DFT results

Crystal  Symmetry  Method  Remark  ΔH_f [eV per atom]  measured
ordered Hg₀.₄Cd₀.₆Te  R3m  SCAN  doubtful: it includes the strain energy of another functional's geometry  -0.35  -
ruthenium(VI) oxide (RuO₃)  Ama2  r2SCAN+rVV10  -  -0.63  -
σ-Ta₂Al  -  OFR2  -  -0.27  formation enthalpy -34.2 kJ/mol (298 K, Knudsen effusion mass spectrometry)
Ba₃PdAs₂  Pnma  r2SCAN+rVV10  -  -1.19  -